compound  space group  case  functional  frequency ω at which the normalized cumulative κL reaches 50% [cm⁻¹]  frequency ω at which the normalized cumulative κL reaches 90% [cm⁻¹]
Sr₃Ca₃As₄P₂  P6̄2m  T = 300 K  r2SCAN+rVV10  50  100
CuPdTeO₆  C2/c  T = 600 K  DFT-r2SCAN  76  209